{"formula": "SrPdTl2", "sg": "#63", "xc": "r2SCAN", "total spin moment [μB per formula unit]": 0.00}
{"formula": "FeNi2", "sg": "#139", "xc": "PBEsol", "total magnetic moment [μB per formula unit]": 3.85}
{"formula": "TmLuCl6", "sg": "R-3", "xc": "r2SCAN", "remark": "4f moments left out", "magnetic moment [μB/formula unit]": 0.00}
{"formula": "HgMnHfF7", "sg": "Cmcm", "xc": "PBE+U", "remark": "another spin order may be lower", "magnetic moment per formula unit [μB]": 4.83}